Calculated properties

At the r2SCAN+U level, MoFe2O6 (Pbcn) shows a bulk modulus of 199 GPa.